CdFeNi4O8 (F-43m); PBE+U; volume of the conventional unit cell: 616.6 Å³; number of atoms in the cell: 56; volume per atom: 11.01 Å³
FeSbTe (P2/m, #10); r²SCAN; cell volume V: 132.5 Å³; number of atoms in the cell: 6